Calculated properties

With r²SCAN, we obtain for a sheet of HfTiS4 an ionization potential (IP) of 6.44 eV. With HSE06, we obtain for the (001) surface of Sr4ZrTi3O12 (P4/mmm) (ending in ZrO2 over SrO, from the bulk band edges) a surface ionization potential (IP) of 5.61 eV.